Simulation summary

formula	symmetry	theory	result
Cs2HgSn3S8	P212121	HSE06 hybrid DFT	unit cell volume 1907 Å³; number of atoms in the cell 56; volume per atom 34.06 Å³
HfZrTi2O8	I-4	r2SCAN meta-GGA	volume of the unit cell (24 atoms) 255.7 Å³
NaSbN₂	R3̄m	DFT (PBEsol)	cell volume (hexagonal axes) 151.5 Å³; number of formula units Z 3; volume per atom 12.63 Å³
W2Ru	Cmmm	r²SCAN+D3(BJ)	conventional cell volume 181.2 Å³; number of atoms in the cell 12
Ti2V2Cu	Fmmm	DFT (PBEsol)	unit cell volume 279.9 Å³; number of atoms in the cell 20
TaSbV₂O₁₀	Pm	CHGNet 0.3.0 (machine-learned potential)	unit cell volume 187.5 Å³; number of formula units Z 1
indium gallium aluminum nitride (In₃Ga₂AlN₆)	P3m1	PET-MAD-S 1.6+D3(BJ) (machine-learned potential)	cell volume 157.9 Å³; number of atoms in the cell 12
LiNi2Sn	Fm-3m	r2SCAN meta-GGA	volume of the conventional unit cell 209.8 Å³; number of formula units Z 4
magnesium tin sulfide (Mg₂SnS₄)	Fd3̄m	MACE-MPA-0 (machine-learned potential)	cell volume (56 atoms) 1210 Å³; volume per atom 21.61 Å³
CoTe	P63/mmc	DFT (PBEsol)	conventional cell volume (4 atoms) 66.86 Å³
YCuBC	P4/nmm	HSE06 hybrid DFT	volume of the conventional unit cell 101.4 Å³; number of atoms in the cell 8
TaW3Ni2	Fmm2	EAM (force field)	volume of the unit cell (24 atoms) 347.5 Å³
OsPTe	P2₁/c	r²SCAN+rVV10	cell volume (Z = 4) 224.0 Å³
Cs4HfSnCl12	R-3m	DFT-LDA	cell volume (hexagonal axes) 1481 Å³; number of atoms in the cell 54
iron selenide (Fe₃Se₂)	Cmcm	PET-OMat-S (machine-learned potential)	unit cell volume 292.6 Å³; number of atoms in the cell 20; volume per atom 14.63 Å³
Ca-Pt-Sn compound Ca₂Pt₃Sn₅	Pnma	r2SCAN meta-GGA	cell volume 880.8 Å³; number of atoms in the cell 40